Ti2Ir3Zn [P4/mmm]
functional: r²SCAN
unit cell volume (Z = 1): 86.88 Å³

Hf5Au [Cmmm]
functional: r2SCAN+SOC
cell volume V (12 atoms): 251.5 Å³
volume per atom: 20.96 Å³